crystal, space group, method, mean Bader charge (Mg) [e], mean Bader charge (Au) [e], mean Bader charge (Ga) [e]
Au1 Ga1 Mg1, "F-43m, No. 216", r2SCAN meta-GGA, 1.59, -1.81, 0.21